First-principles data

SrBi6V4O20 [P-1] was studied in r²SCAN, where its band gap pressure coefficient equals -66.8 meV/GPa, its calculated bandgap volume deformation potential α_V equals 3.22 eV, its calculated logarithmic volume derivative of the minimum direct bandgap equals 1.56 eV and its bulk modulus equals 48.3 GPa. Li2TlGaSe4 [I-4] was studied in r2SCAN+rVV10, where its band gap pressure coefficient equals 52.8 meV/GPa, its calculated bandgap volume deformation potential α_V equals -1.93 eV, its calculated logarithmic volume derivative of the minimum direct bandgap equals -1.93 eV and its bulk modulus equals 36.6 GPa. Sr2GeS4 [Ama2] was studied in r2SCAN+rVV10, where its band gap pressure coefficient equals -10.5 meV/GPa, its calculated bandgap volume deformation potential α_V equals 0.41 eV, its calculated logarithmic volume derivative of the minimum direct bandgap equals 0.41 eV and its bulk modulus equals 39.0 GPa. Within r²SCAN, SrCu4TiO(PO4)4 [P4212] is found to have a band gap pressure coefficient of 5.0 meV/GPa, a calculated bandgap volume deformation potential α_V of -0.42 eV, a calculated logarithmic volume derivative of the minimum direct bandgap of -0.98 eV, a slope of ln(magnetic moment) vs. ln(volume) of -0.02 and a bulk modulus of 83.4 GPa. Within r²SCAN, PdZrF6 [P-31c] is found to have a band gap pressure coefficient of -8.3 meV/GPa, a calculated bandgap volume deformation potential α_V of 0.26 eV, a calculated logarithmic volume derivative of the minimum direct bandgap of 0.26 eV, a slope of ln(magnetic moment) vs. ln(volume) of -0.02 and a bulk modulus of 30.9 GPa. Within r2SCAN+rVV10, BiGaAl2S6 [C2/c] is found to have a band gap pressure coefficient of -239 meV/GPa, a calculated bandgap volume deformation potential α_V of 3.59 eV, a calculated logarithmic volume derivative of the minimum direct bandgap of 2.96 eV and a bulk modulus of 15.0 GPa. Within r2SCAN+rVV10, Eu(NO3)3 [P21/c] is found to have a band gap pressure coefficient of 43.4 meV/GPa, a calculated bandgap volume deformation potential α_V of -0.97 eV, a calculated logarithmic volume derivative of the minimum direct bandgap of -0.92 eV, a slope of ln(magnetic moment) vs. ln(volume) of 0.08 and a bulk modulus of 22.3 GPa. Within r²SCAN, YAgS2 [P3m1] is found to have a band gap pressure coefficient of -31.2 meV/GPa, a calculated bandgap volume deformation potential α_V of 2.05 eV, a calculated logarithmic volume derivative of the minimum direct bandgap of -2.17 eV and a bulk modulus of 65.7 GPa.